DFT results

Q: What does DFT-r2SCAN give for LaAg5In2 in Pm?
A: The magnetization M is 0.00 μB per atom.

Q: What does optB86b-vdW give for C3 O6 in P4₁2₁2?
A: The magnetization M is 0.00 μB per atom.